Pt3Ge2 in Pnma, interstitial Ni by DFT-r2SCAN -> binding energy (BE) of one additional Ni atom -0.34 eV, lattice volume expansion due to a single nickel interstitial 7.5 Å³, change in total magnetization of the cell upon insertion of one Ni atom 0.00 μB